formula; symmetry; functional; remark; highest phonon frequency as q → 0 including the nonanalytic term [cm⁻¹]
wulfenite (PbMoO4); I41/a; PBEsol; -; 877
rhombohedral antimony telluride; R-3m, no. 166; RPBE; it relaxed far from the starting structure; 163